Simulation summary

Within DFT-r2SCAN, La3NiGeS7 [P1] is found to have a total magnetic moment per atom of 0.00 μ_B/atom. Vac(S)⁰ in hafnium(IV) sulfide (HfS2) [R-3m] (S-rich growth conditions, 6c site at fractional coordinates (0, 0, 0.21)) was studied in r²SCAN+rVV10, where its unrelaxed formation energy E_f equals 4.58 eV and its change in net magnetic moment equals 0.0 μ_B. half-Heusler SnCoNb was studied in r²SCAN+SOC (remark: The undoped crystal's own electrons and holes change the coefficient by 10 μV/K or more up to 10¹⁹ per cm³ at 900 K, and the second set's often at heavier doping and lower temperature too. Those values hang on the gap, and on giving electrons and holes the same relaxation time. HSE06 gives these bands a gap of 1.41 eV), where its intrinsic thermopower at 600 K with a scattering rate proportional to the density of states equals -433 μV/K and its intrinsic thermopower at 900 K with a scattering rate proportional to the density of states equals -339 μV/K. Zn3MgS3Se [Amm2] (-3% equibiaxial strain in (001)) was studied in DFT-r2SCAN, where its a equals 3.788 Å, its b equals 7.588 Å, its unit cell dimension c equals 11.46 Å, its crystallographic density Dx equals 3.988 g/cm^3, its ⟨dNN⟩ equals 2.342 Å and its shortest Se–neighbor distance in the first coordination shell equals 2.429 Å.